{"formula": "Zr2Nb3Ru", "sg": "#194", "xc": "DFT-r2SCAN", "plasma energy [eV]": 3.20, "√⟨v_F²⟩ [×10⁵ m/s]": 3.60, "ρ0 × λ [×10⁻¹⁶ Ω m²]": 18.6, "lowest free-carrier plasma energy [eV]": 2.88, "maximum plasma frequency [eV]": 3.35, "ρλ product along the best axis [×10⁻¹⁶ Ω m²]": 17.2}
{"formula": "beta-Si3N4", "sg": "#176", "case": "(11-20) slab, top layer a half layer of N, then Si", "xc": "DFT-r2SCAN", "N surface-atom displacement along the outward normal, referenced to the slab center [Å]": -0.23}
{"formula": "LaCuAu", "sg": "P-6m2", "xc": "DFT-r2SCAN", "compression modulus [GPa]": 82}
{"formula": "CuNiSbS4", "sg": "#74", "case": "Mössbauer signal from 121Sb nuclei", "xc": "DFT-r2SCAN", "δ(Sb) relative to InSb [mm/s]": 0.41, "antimony nuclear quadrupole coupling e²Qq [mm/s]": 4.23, "Sb-site Vzz [×10²¹ V/m²]": -9.64, "asymmetry parameter η of the Sb EFG tensor": 0.24}
{"formula": "InGaAl2O6", "sg": "#15", "xc": "DFT-r2SCAN", "compression modulus [GPa]": 125}
{"formula": "Ag7Sb", "sg": "#225", "xc": "DFT-r2SCAN", "Sb-site Vzz [×10²¹ V/m²]": 0.00}
{"formula": "La2TlGe2", "sg": "#127", "xc": "DFT-r2SCAN", "Ge-site Vzz [×10²¹ V/m²]": -10.6, "asymmetry parameter η of the Ge EFG tensor": 0.13, "Ge quadrupolar coupling constant CQ (absolute value) [MHz]": 50.0, "highest zero-field quadrupole resonance frequency of the Ge nuclei [MHz]": 8.33}
{"formula": "cubic perovskite KMnCl3", "case": "-1% biaxial strain parallel to (111)", "xc": "DFT-HSE06", "electron effective mass [mₑ]": 0.34}